| Crystal | Symmetry | Theory | Remark | Result |
|---|---|---|---|---|
| Ca4Ag3Au2 | P-3m1 | DFT-r2SCAN | - | enthalpy of formation -0.49 eV/atom |
| cubic FeHfNi4 | F-43m, No. 216 | r2SCAN + spin-orbit coupling | - | Hf orbital magnetic moment (spin quantization axis along a) -0.014 Bohr magnetons; Fe orbital magnetic moment (spin quantization axis along a) 0.077 Bohr magnetons; Ni orbital magnetic moment (spin quantization axis along a) 0.027 Bohr magnetons |
| orthorhombic Ga3GeSr2 | Pmm2, No. 25 | DFT-PBEsol | - | enthalpy of formation -0.57 eV/atom |
| tetragonal Cd4SSe2Te | I-4, No. 82 | DFT-PBEsol | - | bulk elastic modulus 51 GPa |
| amorphous Si45B30Ge25 oxide | - | r2SCAN+rVV10 | a learned potential made the glass | density ρ 2.483 g/cc; modulus of elasticity in tension 44.586 GPa; mean cation coordination number 3.703; mean nearest-neighbour bond distance 1.594 Å; ΔEf -2.516 eV/atom |
| tetragonal ILuO | P4/nmm, No. 129 | r2SCAN+rVV10 | - | average on-site harmonic force constant for lutetium 211 N/m; average on-site harmonic force constant for oxygen 206 N/m; average on-site harmonic force constant for iodine 56 N/m |
| hexagonal AlCdGd3S7 | P63, No. 173 | DFT-r2SCAN | - | theoretical minimum direct energy gap 2.55 eV |
| triclinic C19H14FN3O3 | P-1, No. 2 | r2SCAN+rVV10 | - | volume per atom 9.7 Å^3/atom |